LaPtGa₃ (I4mm, tetragonal) by PET-OMAD-S (machine-learned potential) → volume of the unit cell (10 atoms) 195.2 Å³
PtAl₄Ga (P4/mmm, tetragonal) by rev-vdW-DF2 → cell volume 107.1 Å³, number of formula units Z 1
ordered Hg₀.₂₅Zn₀.₇₅S₀.₇₅Se₀.₂₅ (P3m1, trigonal) by GGA-PBEsol → unit-cell volume (8 atoms) 171.4 Å³, volume per atom 21.42 Å³
AgHg₂PBr₂ (I4̄2d, tetragonal) by r²SCAN+D4 → volume of the unit cell 683.0 Å³, number of atoms in the cell 24
GeSi2O6 (I-42d) by GGA-PBE → unit cell volume (Z = 4) 566.3 Å³, volume per atom 15.73 Å³
ordered Cs₂LiGa₀.₇₅Al₀.₂₅As₂ (C2, monoclinic) by HSE06+D3 → cell volume (48 atoms) 1271 Å³
Tl₂₄Mg₃CdCl₃₂ (Pm3̄m, cubic) by HSEsol → unit cell volume 1976 Å³, number of formula units Z 1
RuSn (P63/mmc) by BEEF-vdW → unit cell volume 81.34 Å³, number of atoms in the cell 4, volume per atom 20.33 Å³
Mg₂MnH₇ (Imm2, orthorhombic) by r²SCAN → volume of the unit cell 143.8 Å³, number of formula units Z 2
La₂Zr₂O₇ (Fd3̄m, cubic) by PET-OMat-S (machine-learned potential) → unit cell volume 1280 Å³, number of formula units Z 8, volume per atom 14.54 Å³
ordered Al₀.₅In₀.₅WO₄ (P3̄m1, trigonal) by HSE → unit cell volume 204.3 Å³, number of atoms in the cell 12, volume per atom 17.03 Å³
LaNi2Al5 (Immm) by GGA-PBEsol → volume of the unit cell 268.3 Å³, number of atoms in the cell 16